Calculated properties

Within DFT-r2SCAN, Ge2MgO8Sr3 in #15 is found to have a static εr of 15.5.
Within DFT-PBEsol, AuLiO4Sr2 in #123 is found to have a static εr of 13.9.
CuPN2 in I-42d was studied in DFT-r2SCAN, where its static εr equals 10.3.
Within DFT-PBEsol, Ag3AlGa2O6 in #12 (uniaxial strain ε = +1% along [001]) (remark: doubtful) is found to have a static εr of 11.3.
Within DFT-r2SCAN, BiO6SbW in #5 is found to have a static εr of 23.2.
rock-salt SYb was studied in HSE06+D3, where its static εr equals 13.0. As measured, SYb (Fm-3m) has a static permittivity of 9.5.
La2O7SbSc in #74 was studied in DFT-r2SCAN, where its static εr equals 19.8.
Within DFT-PBEsol, AlInP2 in #115 is found to have a static εr of 12.1.